compound & space group & method & result \\
\hline
Cd2GeSe4 & I-4 & r2SCAN+rVV10 & total magnetic moment 0.00 μB/formula unit \\
Li$_3$SrNiBi$_5$ & P2$_1$/m & r2SCAN+rVV10 & total spin moment 0.00 μB/formula unit \\
RePtAl$_2$ & Fm$\bar{3}$m & DFT-PBEsol & net magnetic moment 0.00 μB/formula unit \\
Ca$_{23}$MgZr$_4$O$_{32}$ & Cmmm & r2SCAN0 & M$_{tot}$ per f.u. 0.00 μB \\